Calculated properties

| compound | symmetry | method | remark | static dielectric constant | experimental value |
|---|---|---|---|---|---|
| ordered Al1.5Ga0.5Te3 | P1, #1 | PBEsol | doubtful | 12 | - |
| Mg3Zn3GeO8 | C2/m, #12 | PBEsol | - | 13 | - |
| Ga2Si2O7 | C2/c, #15 | HSE06 | - | 7 | - |
| Ni2InSbO6 | R3 | r²SCAN+U and HSE06 | - | 10 | - |
| Ba3GaN3 | P6_3/m, #176 | r2SCAN | - | 19 | - |
| Mg4Si3As6Te | R3 | r²SCANh | - | 10 | - |
| orthorhombic KH2PO4 | - | r2SCAN | - | 6 | static permittivity = 4.9 (low-temperature value from linear fit of data 15 mK to 7 K, extrapolated to 0 K) |
| SnGeS2 | Pmn21 | r²SCAN and r²SCAN+rVV10 | - | 24 | - |